formula  space group  case  method  result
La2BC  C2/m  -  r²SCAN  density ρ 5.21 g/cm^3; crystal binding energy relative to isolated atoms 5.80 eV atom⁻¹; total DOS at the Fermi energy 0.596 per eV per atom
Sr3Al2P4  C2/c, monoclinic  -  r²SCAN  first-neighbor distance r(Al–P) 2.38 Å; first-neighbor distance r(Sr–P) 3.01 Å
sulfoapatite Ba10(PO4)6S  -  (0001) surface plane, outermost layer Ba, subsurface 3 O  r²SCAN  displacement of surface barium atoms away from the middle of the slab -0.15 Å
monoclinic Y2WO6  -  neutral Y vacancy defect (Vac(Y)), site 4g at 0.3 0.31 0.92, Y-rich  r²SCAN  defect formation energy without geometry optimisation 15.97 eV; change in total magnetic moment 1 μ_B